| crystal | space group | theory | result |
|---|---|---|---|
| TaNb2Sb | Ama2 | DFT (r2SCAN) | cell volume V 293.9 Å³; number of atoms in the cell 16; volume per atom 18.37 Å³ |
| Y5Sc3P8 | No. 166 | hybrid DFT (HSE06) | cell volume V (hexagonal axes) 1016 Å³; number of formula units Z 3 |
| In2Sb4O8BrCl | No. 139 | AM05 | cell volume V (32 atoms) 496.7 Å³ |
| Ti2Zr3WC3 | No. 156 | PET-OMAD-S (machine-learned potential) | cell volume V 131.6 Å³; number of formula units Z 1; volume per atom 14.62 Å³ |
| cubic BAs | No. 216 | DFT-PBEsol | cell volume V 109.3 Å³; number of atoms in the cell 8 |
| MgSnS2 | No. 187 | DFT (LDA) | cell volume V (Z = 2) 223.5 Å³ |
| YTiSe | No. 129 | TM | cell volume V (6 atoms) 133.2 Å³ |
| Sc4Co3RuC8 | No. 121 | DFT-PBEsol | cell volume V 327.8 Å³; number of atoms in the cell 32 |